r2SCAN with HSE06 band edges predicts that ErSb/4H-SiC(0001) (remark: this method failed its lab check; 4f levels left out) has an electron barrier of 1.82 eV and a hole barrier of 1.31 eV. r2SCAN+U predicts that TiV5(PO4)6 [P1] has a shear modulus of 54.7 GPa, a Young's modulus of 147 GPa, a Poisson ratio of 0.34, a density of 3.34 g/cm³, a hydrostatic bulk modulus of 150 GPa and a universal anisotropy index of 0.22. r2SCAN+rVV10 gives the (102) facet of ZnB2Se4 [I-4] a surface energy of 0.59 J/m². r2SCAN+rVV10 gives TiTc(110) [Pm-3m] on a TmAu(110) [Pm-3m] substrate a work of separation of 3.27 J/m², a shortest distance across of 2.80 Å and a contact potential of 1.05 eV.